Ca3SeC3 (P-6m2), -1.5% uniaxial strain along [0001] by GGA-PBEsol -> frequency of the lowest Γ-point optical mode (negative values denote imaginary frequencies) 80.04 cm-1
Al2Co3Mo (110) surface (P4/mmm), 5.8 Å film by GGA-PBEsol -> density of states N(E) averaged over approximately EF ± 0.2 eV 1.014 states/eV per atom
MnVF6 (R-3) by r²SCAN (remark: doubtful: the run may have ended in a false, metastable or unconverged electronic or spin state) -> frequency of the lowest Γ-point optical mode (negative values denote imaginary frequencies) -779.1 cm-1
VRh8 (I4/mmm), at 3 GPa by HSE (remark: doubtful: the average over energy may be far from the value at the Fermi level itself, and can even change the other way) -> density of states N(E) averaged over approximately EF ± 0.2 eV 0.671 states/eV per atom
Sn2Sc7Te2 (Imm2) by BEEF-vdW (remark: doubtful: it includes the strain energy of another functional's geometry) -> E_form -0.67 eV atom⁻¹
V4WNb (F-43m), on the lattice of MnWV4 by MACE-MPA-0 (machine-learned potential) -> frequency of the lowest Γ-point optical mode (negative values denote imaginary frequencies) 152.7 cm-1
Zr2MoRu (P4/mmm) by r²SCAN -> orbital-resolved DOS at EF for Zr 4d (eV⁻¹ per Zr atom) 0.48, orbital-resolved DOS at EF for Mo 4d (eV⁻¹ per Mo atom) 1.21, orbital-resolved DOS at EF for Ru 4d (eV⁻¹ per Ru atom) 0.46
TiO (Pmm2) by HSE -> theoretical energy band gap 0.00 eV
MoAl5 (P6322) by r²SCAN -> ρλ along the worst axis 28.1 ×10⁻¹⁶ Ω m²
SnAg2SrSe2S2 (C2) by r²SCAN+rVV10 -> phonon cut-off frequency ν_max 363 cm-1, frequency of the highest longitudinal optical (LO) mode at the Γ point 363 cm-1, average phonon frequency 136 cm-1, ΘD from the first moment of the phonon DOS 260 K, largest phonon band gap 68 cm-1, vibrational zero-point energy 25.2 meV atom⁻¹
Zn8Ir2Rh (Immm) by r²SCAN -> unscreened intraband plasma energy 4.63 eV, unscreened plasma energy (minimum over polarisation directions) 3.20 eV, lowest plasmon frequency 15.54 eV, quasi-static Q_LSPR (−ε1/ε2) at 633 nm 0.17, percentage of solar radiation absorbed by an opaque slab 41 %, luminous transmittance T_lum for a 10 nm thin film 26 %
ZnRhTiMg (F-43m) by r²SCAN -> N(EF) 0.71 per eV per atom
MgBaSb (I4/mmm) by TM -> E_form -0.78 eV atom⁻¹
In4Al2Sr3 (C2/m) by DFT-LDA -> theoretical energy band gap 0.00 eV
Cu2GdO4 (C2/c), at 600 K by r²SCAN -> lattice thermal conductivity along the a axis 6.5 W/m-K, lattice thermal conductivity along the b axis 7.4 W/m-K, lattice part of the thermal conductivity along c 6.6 W/m-K
V2MnCdO7 (C2) by r²SCAN+U -> hole mass mh at 19 degrees from [101] 7.8 m0, mh* along b 9.6 m0, effective hole mass mh parallel to [10−1] 45 m0
PtSr2O2F2 (I4/mmm) by SevenNet-l3i5 (machine-learned potential) -> cell volume per atom 15.7 Å3/atom
Rh2ScLaTe2 (P-4m2) by SCAN+rVV10 -> me* 0.44 m0
ZrRhIrGa (I-4m2) by r²SCAN -> average Bader volume of Zr 11.8 Å3, average Bader volume of Rh 17.5 Å3, average Bader volume of Ir 20.7 Å3, average Bader volume of Ga 12.6 Å3
Cu3O2 (R-3m) by r²SCAN, harmonic -> ω_max (r2SCAN) 678 cm-1, softest cell-doubling zone-boundary phonon in r2SCAN (imaginary frequencies given as negative) 40 cm-1, band-edge frequency ratio f_upper/f_lower of the first phononic bandgap calculated with r2SCAN (1 if no gap exists) 1.35, volumetric lattice heat capacity CV/V at 298 K from r2SCAN harmonic phonons 2.654 MJ/(m³·K)
TeS2 (C2), mobile electrons by r²SCAN + SOC (remark: The undoped crystal's own electrons and holes change the coefficient by 10 μV/K or more up to 10¹⁸ per cm³ at 900 K, and the second set's often at heavier doping and lower temperature too. Those values hang on the gap, and on giving electrons and holes the same relaxation time. r2SCAN usually makes a gap too narrow. HSE06 gives these bands a gap of 1.77 eV) -> S (600 K, doping 1e+18 cm⁻³) -625 μV/K, S (600 K, doping 1e+19 cm⁻³) -428 μV/K, S (600 K, doping 1e+20 cm⁻³) -245 μV/K, S (600 K, doping 1e+21 cm⁻³) -110 μV/K
Co(110) (Fm-3m) deposited on CdSe(110) (F-43m) by r²SCAN+rVV10 -> shortest nearest-neighbour distance across the interface 2.49 Å, interface dipole 0.0637 eV
Ca2B6O11 (P21/c), Li substituting for Ca, site 4e at 0.42 0.16 0.64 by r²SCAN with HSE06 band edges (remark: further charges may be stable) -> charge-state transition level (0/-) referenced to the VBM 1.73 eV, charge-state transition level (0/-) under the CBM 5.79 eV
Al2BeSiN4 (I-42m), Li substituting for Be by HSE (remark: further charges may be stable) -> charge-state transition level (0/-) referenced to the VBM 0.93 eV, charge-state transition level (0/-) under the CBM 3.76 eV